{"compound": "NiAgCu2", "space_group": "P2", "method": "DFT (PBEsol)", "cell volume V (8 atoms) [Å³]": 99.65}
{"compound": "ThBi2", "space_group": "P4/nmm", "method": "r²SCAN+rVV10", "conventional cell volume (Z = 2) [Å³]": 191.0}